Crystal, Symmetry, Method, Energy of formation [eV/atom]
tetragonal Ta₃Ag, No. 123, DFT (r2SCAN), 0.2